Computed values

crystal & symmetry & method & remark & result \\
\hline
MgBe2Se3 & Cc & DFT-r2SCAN & signs depend on the cell's orientation & piezoelectric strain coefficient (d31) -0.1 pC/N; piezoelectric strain coefficient (d32) -0.2 pC/N; piezoelectric strain coefficient (d33) 0.0 pC/N; piezoelectric strain coefficient (d35) -1.5 pC/N \\
MgInAlF6 & P312 & DFT-r2SCAN & signs depend on the cell's orientation & piezoelectric strain coefficient (d14) 2.6 pC/N; piezoelectric strain coefficient (d22) -5.2 pC/N \\
Na2MoO3(SeO3) & P213 & DFT-r2SCAN & signs depend on the cell's orientation & piezoelectric strain coefficient (d14) 10.3 pC/N \\
lithium triniobate & Cm & DFT-r2SCAN & signs depend on the cell's orientation & piezoelectric strain coefficient (d11) 1.1 pC/N; piezoelectric strain coefficient (d12) 5.7 pC/N; piezoelectric strain coefficient (d13) -7.9 pC/N; piezoelectric strain coefficient (d15) 17.7 pC/N; piezoelectric strain coefficient (d24) 9.2 pC/N; piezoelectric strain coefficient (d26) -5.0 pC/N \\
Li3Nb4O12 & P1 & r²SCAN and HSE06 & signs depend on the cell's orientation & piezoelectric strain coefficient (d21) -24.8 pC/N; piezoelectric strain coefficient (d22) 31.9 pC/N; piezoelectric strain coefficient (d23) 1.2 pC/N; piezoelectric strain coefficient (d24) -75.8 pC/N; piezoelectric strain coefficient (d25) -6.1 pC/N; piezoelectric strain coefficient (d26) -25.9 pC/N \\